{"formula": "a-SiNH (atomic ratio Si:N:H = 38:27:35, 2.098 g/cm3)", "xc": "r2SCAN+rVV10", "remark": "a learned potential made the glass", "E [GPa]": 87.7, "bond length (mean) [Å]": 1.856, "formation energy per atom [eV atom⁻¹]": -0.469, "scalar pressure [GPa]": 0.39}
{"formula": "In₃Al₇Sb₁₀", "sg": "C222, No. 21", "xc": "r2SCAN+rVV10", "E [GPa]": 74}